SevenNet-l3i5 (machine-learned potential) predicts that Zn3Cd3Se5Te (P3m1, #156) has a cell volume V (Z = 1) of 333.7 Å³.
r2SCAN+U gives lithium nickel rhodium oxide (Li2NiRh2O6) (C2/m, #12) a unit cell volume (22 atoms) of 219.3 Å³.
HSE06 gives SrPtSn2Ge (I4mm) a cell volume V of 240.9 Å³ and a number of formula units Z of 2.
MS2 predicts that cadmium tin sulfide (CdSnS2) (P-4m2, #115) has a unit-cell volume (4 atoms) of 117.1 Å³ and a volume per atom of 29.27 Å³.
r²SCAN gives potassium silver vanadium sulfide (K2AgVS4) (Fddd, #70) a volume of the conventional unit cell (64 atoms) of 1680 Å³.
r²SCAN predicts that strontium chromium oxide (SrCrO2) (I-42d, #122) has a conventional cell volume of 226.2 Å³ and a number of atoms in the cell of 16.
LDA predicts that L12 Pd3Ti (Pm-3m, #221) has a conventional cell volume (Z = 1) of 56.48 Å³.
r²SCAN gives tantalum ruthenium tin boride (Ta2Ru5SnB2) (P4/mbm, #127) a cell volume of 266.2 Å³ and a number of atoms in the cell of 20.